DFT results

monoclinic MnFeSc$_{2}$O$_{6}$ (space group Cm) by r2SCAN+U (remark: the magnetic order is undecided) → magnetic moment 2.33 μB per formula unit
Sc3ZrO5N (space group I212121) by r2SCAN+rVV10 → total magnetic moment 0.00 μB per formula unit
monoclinic FePdS (space group P2$_{1}$/m) by r²SCAN → magnetic moment 0.00 μB/formula unit
orthorhombic CuBS$_{2}$ (space group Pca2$_{1}$) by r²SCAN → magnetic moment 0.00 μB/formula unit
tetragonal CaEuO$_{2}$ (space group P4/mmm) by r²SCAN → total magnetization 6.99 μB per formula unit
triclinic Ca$_{16}$ON$_{8}$F$_{7}$ (space group P-1) by HSE06 (remark: the magnetic order is undecided) → total magnetic moment per formula unit 1.00 μB
Rh4Pd2Be5 (space group Cmmm) by r²SCAN → total magnetic moment per formula unit 0.00 μB
orthorhombic CeCrB$_{4}$ (space group Pbam) by r²SCAN → net moment per formula unit 0.00 μB
CsRbCu4F12 (space group P21) by r2SCAN+rVV10 → net magnetic moment 0.00 μB/formula unit
orthorhombic Y$_{4}$V$_{3}$SiO$_{16}$ (space group C222) by r2SCAN+U (remark: the magnetic order is undecided) → total spin moment 1.00 μB per formula unit
tetragonal Sc$_{5}$Mg$_{4}$ (space group I4/mmm) by r²SCAN (remark: the magnetic order is undecided) → total spin moment per formula unit 0.00 μB
FeSb2 (space group I4/mcm) by PBEsol (remark: not the ground state) → total magnetic moment 1.72 μB per formula unit
tetragonal Fe$_{4}$Al$_{3}$ (space group I4/mmm) by r²SCAN → net magnetic moment 0.00 μB/formula unit
rhombohedral CsZnCl$_{3}$ (space group R3m) by r²SCAN → total magnetic moment 0.00 μB per formula unit
trigonal LuAgP$_{2}$S$_{6}$ (space group P-31c) by HSE06+D3 → magnetic moment 0.00 μB per formula unit
rhombohedral HfTi$_{3}$C$_{4}$ (space group R-3m) by PBEsol → total spin moment 0.00 μB per formula unit